DFT results

La2NiGa3 intermetallic (space group No. 69); r2SCAN; energy above the convex hull 76 meV/atom; energy of cohesion 4.15 eV per atom; electronic DOS g(EF) 0.97 per eV per atom; bare Sommerfeld coefficient 13.68 mJ/(mol K²); density 6.60 g/cm³
vanadium ruthenium nitride V2RuN (space group No. 194); r2SCAN; energy above the convex hull 48 meV/atom; energy of cohesion 5.91 eV per atom; electronic DOS g(EF) 0.57 per eV per atom; bare Sommerfeld coefficient 5.32 mJ/(mol K²); density 8.10 g/cm³
InHf2(PO4)3 (space group No. 167); r2SCAN; heat capacity Cv at 50 K 76 J/(mol K); heat capacity Cv at 100 K 148 J/(mol K); heat capacity Cv at 200 K 243 J/(mol K); heat capacity Cv at 298 K 302 J/(mol K); heat capacity Cv at 600 K 391 J/(mol K); heat capacity Cv at 1000 K 425 J/(mol K)
titanium tantalum carbide Ti2Ta2C3 (space group No. 2); PBEsol+DMFT; γel 4.557 mJ/(mol K²)
scandium iron aluminum germanide Sc2FeAl4Ge2 (space group No. 139); PBEsol+DMFT; γel 10.440 mJ/(mol K²)
barium zinc oxide BaZn4O5 (space group No. 31); PET-MAD, harmonic, at constant volume, on a structure that the potential relaxed and DFT didn't; harmonic phonon heat capacity at 298 K calculated with a machine-learned potential 206 J/(mol K)
TiPdSi (space group P-6m2); PBEsol+DMFT; γel 4.584 mJ/(mol K²)
LiPuZrSe4 (space group Imma); r2SCAN+rVV10; energy above the convex hull 47 meV/atom; energy of cohesion 4.80 eV per atom; electronic DOS g(EF) 0.03 per eV per atom; bare Sommerfeld coefficient 0.49 mJ/(mol K²); density 5.83 g/cm³; formation energy per atom including spin-orbit coupling -1.633 eV per atom
ordered BeGe0.5Si0.5N2 (space group No. 121); r2SCAN, harmonic, at constant volume; harmonic vibrational heat capacity at 298 K calculated with r2SCAN 53.6 J/(mol K)
Y6GeAs2Te3 (space group No. 12); r2SCAN+rVV10; energy above the convex hull 4 meV/atom; energy of cohesion 5.32 eV per atom; electronic DOS g(EF) 0.33 per eV per atom; bare Sommerfeld coefficient 9.4 mJ/(mol K²); density 5.86 g/cm³; formation energy per atom including spin-orbit coupling -1.668 eV per atom
plutonium nickel arsenide PuNiAs (space group No. 194); r2SCAN; energy above the convex hull 0.0 meV/atom; energy of cohesion 4.56 eV per atom; electronic DOS g(EF) 0.36 per eV per atom; bare Sommerfeld coefficient 2.52 mJ/(mol K²); density 11.11 g/cm³; formation energy per atom including spin-orbit coupling -0.950 eV per atom
titanium tantalum aluminum carbide TiTa3Al2C2 (space group No. 156); r2SCAN; energy above the convex hull 9 meV/atom; energy of cohesion 7.04 eV per atom; electronic DOS g(EF) 0.34 per eV per atom; bare Sommerfeld coefficient 6.32 mJ/(mol K²); density 9.81 g/cm³; formation energy per atom including spin-orbit coupling -0.669 eV per atom
BiGaSeO6 (space group No. 163); r2SCAN; heat capacity Cv at 50 K 29.7 J/(mol K); heat capacity Cv at 100 K 66.6 J/(mol K); heat capacity Cv at 200 K 128.7 J/(mol K); heat capacity Cv at 298 K 166.5 J/(mol K); heat capacity Cv at 600 K 206.1 J/(mol K); heat capacity Cv at 1000 K 217.8 J/(mol K)
HfCrCo (space group Imma); r2SCAN; energy above the convex hull 169 meV/atom; energy of cohesion 4.96 eV per atom; electronic DOS g(EF) 0.69 per eV per atom; bare Sommerfeld coefficient 4.89 mJ/(mol K²); density 11.1 g/cm³; formation energy per atom including spin-orbit coupling -0.111 eV per atom
ZrTiO2 (space group P321); PBEsol+DMFT; γel 0.824 mJ/(mol K²)
vanadium chromium carbide V3Cr3C (space group No. 227); r2SCAN, quasi-harmonic to first order, at constant pressure, with the electrons' part, if any; r2SCAN isobaric heat capacity at 300 K 149.1 J/(mol K)